Simulation summary

DFT-r2SCAN predicts that Ni4ZnSn [C2/m] has an ε″ (interband, 0.5 eV) of 59, an ε″ (interband, 0.75 eV) of 37, an ε″ (interband, 1 eV) of 27, an ε″ (interband, 1.25 eV) of 22, an ε″ (interband, 1.5 eV) of 17 and an ε″ (interband, 2 eV) of 11.
r2SCAN+rVV10 gives tetragonal Ga2GeTe [#122] an incompressibility of 56 GPa.
DFT-r2SCAN gives cubic GaMo4S4Se4 [#216] a nearest-neighbour bond length d(Mo–S) of 2.35 Å and a nearest-neighbour bond length d(Ga–Se) of 2.38 Å.
r2SCAN with HSE06 band edges gives Rh on Zr's site in ZrO2 [P42/nmc] (in the growth that favours it most) (remark: further charges may be stable) an energy of formation for net charge +1 with the electron chemical potential at the VBM of 0.21 eV, an energy of formation for net charge 0 with the electron chemical potential at the VBM of 1.93 eV, an energy of formation for net charge -1 with the electron chemical potential at the VBM of 4.67 eV, an energy of formation for net charge -2 with the electron chemical potential at the VBM of 8.76 eV and an energy of formation for net charge -3 with the electron chemical potential at the VBM of 12.11 eV.
r2SCAN+rVV10 predicts that orthorhombic IrSe5Y7 [#36] has a 4d-projected electron count per Y site in the occupied bands of 2.1, a DOS-weighted average of E − E_F over occupied Y 4d states of -3.12 eV, a 5d-projected electron count per Ir site in the occupied bands of 8.0, a DOS-weighted average of E − E_F over occupied Ir 5d states of -2.61 eV, a 4p-projected electron count per Se site in the occupied bands of 4.6 and a DOS-weighted average of E − E_F over occupied Se 4p states of -5.03 eV.
DFT-r2SCAN gives TiPd2Zn [Fm-3m] an incompressibility of 169 GPa.
PBEsol+DMFT predicts that trigonal Br6VZr [#162] (at 1.5 GPa) has a highest long-lived on-site d-electron moment in the paramagnetic (PM) phase of 2.910 μB and a largest instantaneous d-shell moment m_inst of 3.050 μB.
DFT-HSE06 gives the (100) face of tetragonal Li3O4U [#139] (4.4 Å film) a theoretical bandgap energy of 3.06 eV.
DFT-HSE06 gives triclinic Al2CdN8P2Zn3 [#1] a lowest zone-center optical phonon frequency (negative if imaginary) of 112.5 cm⁻¹.
r2SCAN+rVV10 with HSE06 band edges predicts that cubic LiBr(100)/orthorhombic BaSiN2(010) has a valence band offset of the film with respect to the substrate of -3.29 eV and a conduction band offset of the film with respect to the substrate of -1.29 eV.
r2SCAN+D3(BJ) gives a sheet of Ga4Se3S [Cm] (1 layer) a cleaving energy of 0.26 J m⁻².
DFT-r2SCAN predicts that double perovskite Ca3O6Te has an average phonon frequency of the Ca atoms of 224 cm⁻¹, an average phonon frequency of the Te atoms of 263 cm⁻¹ and an average phonon frequency of the O atoms of 426 cm⁻¹.
Boltzmann equation in r2SCAN+rVV10 predicts that trigonal Bi2Sn2Te5 [#164] has a wave-like tunneling fraction of the lattice thermal conductivity at 300 K from the Boltzmann transport equation with r2SCAN of 20.00 %, a mean relative spectral width of the phonon modes at 300 K from Boltzmann transport theory at the r²SCAN level of 3.20 % and a r²SCAN+rVV10 κ_l,avg at T = 300 K and grain size d = 20 nm of 0.720 W/(m K).
DFT-HSE06 predicts that monoclinic O14P4V3 [#14] has a size of the largest magnetic moment inside any vanadium atomic sphere of 2.15 μB.
r2SCAN+DMFT at 600 K with a fixed double counting, paramagnetic predicts that rhombohedral FeGe4Ni3 [#146] (double counting: fixed, bands: r2scan, kelvin: 600) has a theoretical paramagnetic-phase band gap from dynamical mean-field theory of 0.0 eV, a m*/m_DFT from DMFT of 1.35, a Sommerfeld parameter γ per f.u. in dynamical mean-field theory (DMFT) of 15.0 mJ/(mol K²), a maximum persistent local moment μ_loc (one Cartesian component, paramagnetic DMFT) of 0.41 μB and a max. local √⟨m_z²⟩ (DMFT) of 1.78 μB.
DFT-r2SCAN predicts that wurtzite-stannite Cu2MgS4Si has an average phonon frequency of the Cu atoms of 116 cm⁻¹, an average phonon frequency of the Mg atoms of 245 cm⁻¹, an average phonon frequency of the Si atoms of 384 cm⁻¹ and an average phonon frequency of the S atoms of 277 cm⁻¹.